Simulation summary

MgSiS3 (C2/c) by SevenNet-l3i5 (machine-learned potential) => cell volume 815.1 Å³, number of atoms in the cell 40
ordered Hf$_{0.8}$Zr$_{0.2}$S$_{0.2}$Se$_{1.8}$ (Cm) by r2SCAN+D3(BJ) => unit-cell volume 747.6 Å³, number of atoms in the cell 30
Mn2Ag2AlS6 (C2/m) by PBEsol => unit-cell volume 424.4 Å³, number of formula units Z 2, volume per atom 19.29 Å³
NaAs (P2$_{1}$2$_{1}$2$_{1}$) by SevenNet-0 (machine-learned potential) => volume of the conventional unit cell 403.8 Å³, number of formula units Z 8
IrNi$_{3}$Cu$_{2}$ (P-3m1) by r2SCAN => volume of the conventional unit cell 138.9 Å³, number of atoms in the cell 12, volume per atom 11.58 Å³
HfRhPtAl (I-4m2) by r2SCAN => unit-cell volume (8 atoms) 125.9 Å³
Ga$_{4}$AlN$_{3}$Sb$_{2}$ (R3m) by HSE06 => unit cell volume (hexagonal axes) 499.0 Å³, number of formula units Z 3
MnFeNi$_{6}$ (P4/mmm) by PET-OMat-S (machine-learned potential) => conventional cell volume (Z = 1) 89.21 Å³
GaAlAsSb (Pmc21) by r2SCAN => cell volume V 207.2 Å³, number of formula units Z 2, volume per atom 25.90 Å³
KLaNiN$_{2}$ (R-3m) by r2SCAN => volume of the unit cell (hexagonal axes, Z = 6) 658.8 Å³
Sr$_{2}$NiTeO$_{6}$ (I4/m) by PBE (remark: not the ground state) => conventional cell volume (Z = 2) 261.1 Å³
Pb$_{2}$GeSi (R3m) by LDA => conventional cell volume (hexagonal axes) 320.3 Å³, number of formula units Z 3, volume per atom 26.69 Å³
Mg2Sn3O5 (I-4m2) by MACE-MPA-0 (machine-learned potential) => conventional cell volume (Z = 2) 359.4 Å³
KNbBr$_{6}$ (F-43m) by r2SCAN+rVV10 => unit cell volume (32 atoms) 1105 Å³, volume per atom 34.53 Å³
Ga$_{2}$GeTe (I-42d) by r2SCAN => unit-cell volume (Z = 4) 424.3 Å³, volume per atom 26.52 Å³
LuFe$_{3}$B$_{2}$ (P6/mmm) by PBE => unit-cell volume 66.00 Å³, number of formula units Z 1, volume per atom 11.00 Å³
Sc$_{2}$Ir$_{3}$Zn (P-3m1) by r2SCAN+SOC => unit cell volume 92.87 Å³, number of atoms in the cell 6, volume per atom 15.48 Å³
Cu2FCl (P4/mmm) by PBE+U => conventional cell volume (Z = 1) 57.35 Å³
YAl$_{2}$Si$_{2}$ (P-3m1) by PET-OMAD-S (machine-learned potential) => cell volume V (Z = 1) 97.95 Å³, volume per atom 19.59 Å³
ordered NaTa$_{0.5}$Nb$_{0.5}$N$_{2}$ (C2/m) by PBE => cell volume V 194.1 Å³, number of atoms in the cell 16
GaAl$_{3}$N$_{3}$P (Cm) by PET-MAD-S 1.6 (machine-learned potential) => volume of the conventional unit cell 205.0 Å³, number of formula units Z 2
Ba$_{6}$PdPt (P-31c) by r2SCAN => conventional cell volume 802.2 Å³, number of atoms in the cell 16
MgZn$_{2}$S$_{2}$Te (Imm2) by BEEF-vdW => volume of the conventional unit cell 294.5 Å³, number of atoms in the cell 12, volume per atom 24.54 Å³
ScGe2SbTe5 (P3m1) by LDA => cell volume V (Z = 1) 252.2 Å³
Ag$_{3}$Zn$_{3}$AlSn (Pm) by SevenNet-0 (machine-learned potential) => cell volume V (Z = 1) 146.0 Å³, volume per atom 18.25 Å³
Ca7Sn16NbO32 (Cm) by r2SCANh => volume of the conventional unit cell (Z = 2) 1695 Å³, volume per atom 15.13 Å³
Li$_{5}$C$_{16}$F$_{3}$ (P321) by r2SCAN => unit cell volume 213.6 Å³, number of formula units Z 1
copper aluminate spinel by MACE-MPA-0 (machine-learned potential) => unit cell volume 545.5 Å³, number of formula units Z 8
cotunnite (lead chloride) by PBEsol => unit-cell volume (Z = 4) 305.2 Å³
Sr3Ga2SnGe (Imm2) by LDA => unit-cell volume 382.8 Å³, number of formula units Z 2
BiAlO$_{3}$ (R3m) by PBE => cell volume V (hexagonal axes, 15 atoms) 173.1 Å³, volume per atom 11.54 Å³
Ba2PtFeZn6 (Fm-3m) by SevenNet-l3i5 (machine-learned potential) => unit cell volume 915.6 Å³, number of formula units Z 4